Sm4EuNi3C (Pmmm) | r²SCAN | cell volume 217.2 Å³ | number of formula units Z 1 | volume per atom 24.13 Å³
Ag$_{6}$Si (P4/mmm, no. 123) | r²SCAN | unit-cell volume (7 atoms) 124.0 Å³ | volume per atom 17.71 Å³